First-principles data

Hg2MoF5 [C2/m]
functional: r2SCAN+U
magnitude of the Mo spin magnetic moment with spin-orbit coupling: 1.14 μB

Zn3GaRhO6 [R3m], at 600 K
functional: r2SCAN
frequency below which phonons contribute 50% of κL in 100 nm grains: 110 1/cm
frequency below which phonons contribute 90% of κL in 100 nm grains: 223 1/cm

ZnO [F-43m], P on O's site
functional: r2SCAN, against HSE06's band edges
donor ionization energy: 1.16 eV
acceptor CTL w.r.t. VBM: 1.99 eV
depth ΔE of the deepest defect level from the closer of Ec and Ev: 1.16 eV

Ba2LuCu3O6 [P4/mmm]
functional: HSE06
largest sphere-integrated Cu moment magnitude: 0.67 μB

trigonal Sr₄B₂O₆BrCl [P3m1]
functional: PBEsol
V/N: 17.3 Å³ per atom

orthorhombic trinickel aluminide (Ni₃Al) [Pmmn], (100) face, thickness t = 4.0 Å
functional: PBEsol
WF: 4.96 eV

trigonal RbMgScCl₆ [P3̄1c]
functional: r2SCAN+rVV10
rms vibrational amplitude of rubidium in the c direction at 298 K: 0.144 Å
root-mean-square displacement of rubidium perpendicular to the c axis at 298 K: 0.187 Å
rms vibrational amplitude of magnesium in the c direction at 298 K: 0.192 Å
root-mean-square displacement of magnesium perpendicular to the c axis at 298 K: 0.140 Å
rms vibrational amplitude of scandium in the c direction at 298 K: 0.188 Å
root-mean-square displacement of scandium perpendicular to the c axis at 298 K: 0.132 Å

rhombohedral Ba₄N₂ClF [R3̄m]
functional: r2SCAN+rVV10
hull distance: 2 meV atom⁻¹
cohesive energy of the solid: 4.43 eV atom⁻¹
volumetric mass density: 5.29 g/cm^3

Ta(110) on BeAl2O4(100) (olivine structure)
functional: r2SCAN+rVV10 with HSE06 band edges
n-type barrier height: 4.19 eV

CrB-type YGe, (111) face
functional: r2SCAN
WF: 3.74 eV

tetragonal Ca₂Ni₃PtAs₄ [P4̄m2]
functional: r2SCAN
density of states at the Fermi level: 0.50 per eV per atom

Bi0.5Sb1.5MgO6 [P42/mnm], random alloy
functional: r2SCAN
mean first-shell distance R for Bi–O pairs: 2.09 Å
mean first-shell distance R for Sb–O pairs: 1.99 Å

Ti6O11(OH)2 [C2/m]
functional: HSE06
calculated Eg: 4.62 eV

orthorhombic AgZn₆In [Pmm2]
functional: r2SCAN
Re(ε) at 633 nm: -38
Im(ε) at 633 nm: 39

orthorhombic silver orthophosphate (Ag₃PO₄) [Pmn2₁]
functional: r2SCAN
electron Fröhlich coupling constant: 2.16
polaron binding energy E_pol (electron): 74 meV
polaron mass for electrons: 0.62 mₑ
Frohlich coupling strength for holes: 6.16
⟨ħω_LO⟩: 33 meV

Sr2Cu3Zn [Fmmm]
functional: r2SCAN
reflectivity at 450 nm: 52 %
reflectivity at 550 nm: 61 %
reflectivity at 633 nm: 62 %
reflectivity at 650 nm: 61 %

orthorhombic Nb₂MoGe₆ [C222]
functional: r2SCAN
incompressibility: 161 GPa

tetragonal Sr₂TiO₄(001)/tetragonal CuInS₂(110) interface, fit 2
functional: r2SCAN+rVV10 with HSE06 band edges
VBO (Sr₂TiO₄ − CuInS₂): -2.01 eV
CBO (Sr₂TiO₄ − CuInS₂): 0.340 eV

trigonal Ca₃Te₂S [P3̄m1], holes
functional: HSE06 + SOC
peak relaxation-time-normalized power factor at room temperature: 2.8 ×10¹⁰ W/(m K² s)
peak relaxation-time-normalized power factor at 600 K: 7.1 ×10¹⁰ W/(m K² s)
peak relaxation-time-normalized power factor at 900 K: 12 ×10¹⁰ W/(m K² s)

ZrAsTe [Immm]
functional: r2SCAN
reflectivity at 450 nm: 41 %
reflectivity at 550 nm: 39 %
reflectivity at 633 nm: 42 %
reflectivity at 650 nm: 43 %

hexagonal TaRuSi [P6̄2m]
functional: r2SCAN
unscreened Drude plasma frequency ħω_p: 2.71 eV
lowest of the three principal unscreened plasma energies: 2.18 eV
energy of the lowest-lying plasmon: 22.54 eV
solar-weighted absorptance of an optically thick sample: 44 %
daylight transmittance of a 10 nm film: 14 %
width of the hyperbolic region: 0.00 eV

orthorhombic HfZr₃N [Pmn2₁]
functional: r2SCAN
shear modulus of elasticity: 64.2 GPa
Young's modulus: 165 GPa
Poisson's ratio: 0.28
volumetric mass density: 8.06 g/cm^3
hydrostatic bulk modulus: 125 GPa
universal anisotropy index A^U: 0.34

Sc2AuGa2 [P4/mbm]
functional: r2SCAN
Ga quadrupolar coupling magnitude: 27.3 MHz
highest nuclear quadrupole resonance frequency of gallium: 13.7 MHz

tetragonal Y₂InAl [P4/mmm]
functional: r2SCAN
elastic stiffness constant C11: 126 GPa
elastic stiffness constant C12: 9.1 GPa
elastic stiffness constant C13: 57.2 GPa
elastic stiffness constant C33: 77.2 GPa
elastic stiffness constant C44: 58.7 GPa
elastic stiffness constant C66: 9.6 GPa

tetragonal Ti₄NbCo₅ [P4/mmm]
functional: r2SCAN
Nb local moment: 0.29 μB

Pr9Sb5O5 [P4/n]
functional: r2SCAN+rVV10
remark: metallic, and in good metals electrons carry most of the heat
ratio of bulk modulus to shear modulus: 2.04
longitudinal sound velocity: 4.42 km s⁻¹
shear wave velocity: 2.40 km s⁻¹
average sound velocity: 2.68 km s⁻¹
Debye characteristic temperature: 270 K
κL,min: 0.59 W/m·K

monoclinic GaAl₂P₃ [Cc]
functional: r2SCAN+rVV10
incompressibility: 91 GPa

rhombohedral Mg₂Co₃CrS₈ [R3̄m]
functional: r2SCAN
incompressibility: 100 GPa

monoclinic Mn₂Ga₂Sn [C2/m], (010) face
functional: r2SCAN
γ_surf: 0.78 J m-2

trigonal PtRu₂O₆ [P3̄m1]
functional: r2SCAN
ratio of bulk modulus to shear modulus: 1.92
longitudinal sound velocity: 6.09 km s⁻¹
shear wave velocity: 3.37 km s⁻¹
average sound velocity: 3.76 km s⁻¹
Debye characteristic temperature: 503 K
κL,min: 1.4 W/m·K

melt-quenched amorphous Si₂₉.₄Al₃.₁Sr₂.₁O₆₅.₅
functional: r2SCAN+rVV10
remark: a learned potential made the glass; this method failed its lab check; its conductivities tend to be low
vibrational thermal conductivity at 100 K in the Allen–Feldman model: 0.441 W/m·K
vibrational thermal conductivity at 150 K in the Allen–Feldman model: 0.616 W/m·K
vibrational thermal conductivity at 200 K in the Allen–Feldman model: 0.738 W/m·K
vibrational thermal conductivity at 250 K in the Allen–Feldman model: 0.828 W/m·K
vibrational thermal conductivity at 400 K in the Allen–Feldman model: 0.989 W/m·K
vibrational thermal conductivity at 500 K in the Allen–Feldman model: 1.05 W/m·K

NiU3O10 [P-1]
functional: r2SCAN+U
one-dimensional rms displacement of Ni atoms at 0 K: 0.040 Å
one-dimensional rms displacement of U atoms at 0 K: 0.026 Å
one-dimensional rms displacement of O atoms at 0 K: 0.062 Å